Computed values

According to HSE06, interstitial H (Hᵢ) in cubic ZnSc₂O₄ [Fd3̄m] has a transition level above valence band (+1/-1) of 4.17 eV and a transition level below conduction band (+1/-1) of 0.71 eV. According to r²SCAN, monoclinic RbKIn₂O₂ [Cm] has a field gradient Vzz (Rb) of -4.64 ×10²¹ V/m², a field gradient's asymmetry (Rb) of 0.75, a quadrupole coupling size (Rb) of 15.0 MHz, a highest NQR line (Rb) of 8.17 MHz, a field gradient Vzz (K) of -1.60 ×10²¹ V/m² and a field gradient's asymmetry (K) of 0.30. According to r²SCAN, monoclinic Ag₃ScO₃ [P2₁/m] has a formation energy of -1.44 eV per atom. At the r²SCAN level, the orthorhombic MnCoB₃(151) surface [Cmcm] shows a surface energy of 2.10 J/m². At the r²SCAN level, tetragonal FeRh₂Ir [I4/mmm] shows an elastic constant (C11) of 378 GPa, an elastic constant (C12) of 226 GPa, an elastic constant (C13) of 191 GPa, an elastic constant (C33) of 436 GPa, an elastic constant (C44) of 182 GPa and an elastic constant (C66) of 188 GPa. At the DD-RSH-CAM level, CF-type CaAl₂O₄ shows a calculated excess of the least direct gap over the band gap by DD-RSH-CAM of 0.00 eV. At the r2SCAN+U shifted to the HSE06 gap level, NaNiF4 [P21/c] shows a refractive index at long wavelengths of 1.65, an electronic permittivity of 2.73, a refractive index at 589 nm of 1.72, a birefringence at long wavelengths of 0.079, a birefringence at 589 nm of 0.095 and a Abbe number of 10. According to r2SCAN+rVV10, a ZnSiN₂(010)/RhF₃(011̄2) stack has a work of separation of 2.46 J/m², a shortest distance across of 1.71 Å and an interface dipole of -1.34 eV. At the r2SCAN with HSE06 band edges level, Ho on Ca's site in SrCa5O6 [C2/m] (site 2d at 0 0.5 0.5) (remark: 4f levels left out) shows a transition level above valence band (+1/0) of 5.16 eV and a transition level below conduction band (+1/0) of 0.03 eV. At the r2SCAN shifted to the HSE06 gap level, triclinic BaO₆H₄ [P1] shows a refractive index at 589 nm (at 26° from c) of 1.59, a refractive index at 589 nm (at 34° from b) of 1.61 and a refractive index at 589 nm (at 49° from a) of 1.67. According to LDA, LiCu2BiS4 [I-42m] (-1.5% biaxial strain in the (001) plane) has a density of states within about 0.2 eV of the Fermi level of 0.467 states/eV per atom. According to r2SCAN+SOC, hole-type charge carriers in kesterite AgCuZnSnSe₄ (remark: The undoped crystal's own electrons and holes change the coefficient by 10 μV/K or more up to 10¹⁸ per cm³ at 300 K, up to 10¹⁹ at 600 K and up to 10²⁰ at 900 K, and the second set's often at heavier doping and lower temperature too. Those values, of which some even have their sign reversed, hang on the gap, and on giving electrons and holes the same relaxation time. r2SCAN usually makes a gap too narrow. HSE06 gives these bands a gap of 0.75 eV) has a highest power factor over relaxation time (with a coefficient of at least 100 microvolt per K, 300 K) of 10 ×10¹⁰ W/(m K² s).